We ran PBEsol on trigonal Ag7Si2 (space group P-3m1, No. 164) and found that its unit cell volume is 146.6 Å³ and its number of atoms in the cell is 9. When tetragonal Pb3SiO5 (space group I4/mcm, No. 140) is calculated with PBEsol, the unit cell volume (Z = 4) is 525.5 Å³.